Calculations on Al3CuRh4 in R-3m, rhombohedral with PET-MAD-S 1.6 (machine-learned potential) yield a unit cell volume (hexagonal axes) of 315.1 Å³, a number of atoms in the cell of 24 and a volume per atom of 13.13 Å³. Calculations on Nb6VPt in Pm-3 with LAK yield a unit cell volume (8 atoms) of 143.5 Å³. With vdW-DF3-opt2, we obtain for S4Se2Ti3 in C2/m, monoclinic a unit cell volume of 352.9 Å³, a number of formula units Z of 2 and a volume per atom of 19.61 Å³. With PBEsol, we obtain for Be5Sc in P6/mmm, hexagonal a unit cell volume (Z = 1) of 61.45 Å³.